Simulation summary

Cs2NaInCl6 (Fm-3m) / PBEsol / unit cell volume (40 atoms) 1156 Å³
LaHg6 intermetallic (P4/mmm, No. 123) / r²SCAN / volume of the conventional unit cell (7 atoms) 187.2 Å³
Br4Cs2I2Ta (I4/mmm, No. 139) / r²SCAN (remark: doubtful: two programs disagree under PBEsol) / cell volume V 696.1 Å³ / number of atoms in the cell 18 / volume per atom 38.67 Å³
gallium aluminum nitride GaAlN2 (P3m1, No. 156) / PET-OMAD-S+D3(BJ) (machine-learned potential) / unit cell volume 42.96 Å³ / number of formula units Z 1
BaN2O8Si (C2/m, No. 12) / HSE06 / volume of the conventional unit cell (Z = 2) 256.3 Å³
rocksalt SSc / SevenNet-l3i5 (machine-learned potential) / unit-cell volume 142.5 Å³ / number of formula units Z 4
Nb2Pd (I4/mcm) / BEEF-vdW / unit cell volume (12 atoms) 213.1 Å³ / volume per atom 17.76 Å³
MoRu3Co2 intermetallic (P-6m2, No. 187) / AM05 / cell volume 75.76 Å³ / number of atoms in the cell 6
MnRh intermetallic (Pmma, No. 51) / HSE06 (remark: not the ground state; doubtful) / unit cell volume (4 atoms) 47.52 Å³
FMnO (P41212, No. 92) / PBE / volume of the conventional unit cell (12 atoms) 130.0 Å³ / volume per atom 10.83 Å³
pyrochlore O7Ti2Y2 / r²SCAN / unit cell volume 1029 Å³ / number of atoms in the cell 88 / volume per atom 11.69 Å³
B2Hf4N3 (P-3m1, No. 164) / r²SCAN / volume of the unit cell 99.45 Å³ / number of formula units Z 1